Calculated properties

| formula | symmetry | functional | ΔH_f [eV/atom] |
|---|---|---|---|
| KNa4Cl5 | C2/m | r2SCAN+rVV10 | -2.2 |